Simulation summary

La₂Ni₃SnGe₄ (space group P4̄m2)
functional: r²SCAN
energy of formation: -0.61 eV per atom